## HfZr2Ni3PdAs4 (space group Pm)
DFT (r2SCAN) results
nearest neighbours (Ni–As): 2.37 Å
nearest neighbours (Pd–As): 2.48 Å
nearest neighbours (Zr–As): 2.60 Å
nearest neighbours (Hf–As): 2.73 Å

## Sc2MnRh5B2 (space group P4/mbm)
DFT (r2SCAN) results
site moments (Sc): -0.10 μB
site moments (Mn): 3.89 μB

## Ga5RuU (space group P4/mmm)
DFT (r2SCAN) results
mean Bader charge (U): 1.24 e
mean Bader charge (Ru): -0.94 e
mean Bader charge (Ga): -0.06 e

## MnZrTe4 (space group P2/m)
r2SCAN + spin-orbit coupling results
orbital moments (spins along b, Mn): 0.061 μB

## baddeleyite-type hafnium oxide, F_{O}–Mg_{Hf} pair
DFT (r2SCAN) results
binding energy (positive if they attract) (F_O(+1) + Mg_Hf(-2) → F_O–Mg_Hf(-1)): 1.00 eV

## Na2HPO3·5H2O (space group Pmn21)
r2SCAN+rVV10 results
remark: without LO-TO splitting
top optical phonon: 3580 cm-1

## In4Ni2Mg3 (space group C2/m)
DFT (r2SCAN) results
mean Bader basin volume (Mg): 7.9 Å³
mean Bader basin volume (Ni): 18.8 Å³
mean Bader basin volume (In): 29.7 Å³

## V6Mo, (100) film, about 9 Å thick ({332} on the underlying cubic axes), with Nb for the outermost V
DFT-PBEsol results
density of states within about 0.2 eV of the Fermi level: 1.319 states/eV per atom

## Na4SbO5 (space group I4)
DFT (r2SCAN) results
volume: 12.8 Å³/atom

## (101) InAuTe2 surface (space group I-42d)
RPBE results
remark: relaxed again to a volume 9% larger than its try's
adsorption energy of H by RPBE: 0.73 eV

## AlGa3PAs3 (space group Pmm2), +3% axial strain along [100] at fixed cross-section
SCAN results
calculated band gap: 1.11 eV

## RuLuNaH6 (space group F-43m)
DFT (r2SCAN) results
electrons per atom (filled shells, Lu 5d): 1.8
band centre from the valence band top (filled shells, Lu 5d): -2.12 eV
electrons per atom (filled shells, Lu 4f): 14
band centre from the valence band top (filled shells, Lu 4f): -3.35 eV
electrons per atom (filled shells, Ru 4d): 7.5
band centre from the valence band top (filled shells, Ru 4d): -1.01 eV

## Bi2RhLa6 (space group P-62m)
r2SCAN+rVV10 results
remark: metallic, and in good metals electrons carry most of the heat
bulk over shear modulus: 2.16
longitudinal sound speed: 3.12 km/s
transverse sound speed: 1.67 km/s
mean sound speed: 1.87 km/s
Debye temperature: 175 K
minimum lattice thermal conductivity: 0.36 W/(m K)

## Ga2In6Ba (space group P4/mmm)
DFT (r2SCAN) results
unscreened plasma energy of free electrons: 5.53 eV
least unscreened plasma energy over polarisations: 4.38 eV
lowest plasmon: 11.17 eV
plasmonic quality −ε1/ε2 at 633 nm: 0.82
sunlight absorbed by an opaque piece: 22 %
daylight through a 10 nm film: 14 %

## AlTa6Si (space group Pm-3)
DFT (r2SCAN) results
field gradient Vzz (Ta): 17.8 ×10²¹ V/m²
field gradient's asymmetry (Ta): 0.52
quadrupole coupling size (Ta): 1364 MHz
highest NQR line (Ta): 284 MHz
field gradient Vzz (Al): 0.00 ×10²¹ V/m²
field gradient Vzz (Si): 0.00 ×10²¹ V/m²

## silver indium sulfide (space group Pna21), hole transport
r2SCAN + spin-orbit coupling results
remark: The undoped crystal's own electrons and holes change the coefficient by 10 μV/K or more up to 10¹⁸ per cm³ at 900 K, and the second set's often at heavier doping and lower temperature too. Those values hang on the gap, and on giving electrons and holes the same relaxation time. r2SCAN usually makes a gap too narrow. HSE06 gives these bands a gap of 1.61 eV
highest power factor over relaxation time (with a coefficient of at least 100 microvolt per K, 300 K): 9.7 ×10¹⁰ W/(m K² s)